cubic C(100)/tetragonal AgIn5Se8(001) by r2SCAN+rVV10 → shortest distance across the interface 1.81 Å
FeNi9Ga2 (space group P4/mmm, No. 123) by DFT-r2SCAN → bare intraband plasma frequency ħω_p 4.18 eV, minimum principal-axis bare plasma energy ħω_p,min 3.88 eV, lowest plasmon excitation energy 13.15 eV, quasi-static Q_LSPR (−ε1/ε2) at 633 nm 0.50, percentage of solar radiation absorbed by an opaque slab 31 %, visible light transmittance of a 10 nm film 18 %
FeRhP6 (space group C2/m, No. 12) by DFT-r2SCAN → formation enthalpy -0.48 eV per atom
Nd2W2O9 (space group P21/c, No. 14) by r2SCAN shifted to the HSE06 gap → n at 589 nm along the indicatrix axis 45° from the crystallographic c axis 2.15, refractive index along the b axis at 589 nm 2.20, n(589 nm) at 27° from the a axis 2.28
InAs4Al2N7 (space group R3m, No. 160), on the lattice of InGa4Al2N7 by DFT-r2SCAN → calculated band gap Eg 0.00 eV
Li5SbS (space group P4/mmm) by DFT-r2SCAN → E(VB) − E(VB−1) 1.36 eV
Ge3Te2Se (space group P3m1) by r2SCAN+rVV10 → nearest-neighbour Ge–Se distance 2.67 Å, nearest-neighbour Ge–Te distance 2.80 Å
CsGaC2S6 (space group R-3, No. 148) by DFT-PBEsol → effective mass of electrons 0.60 m_0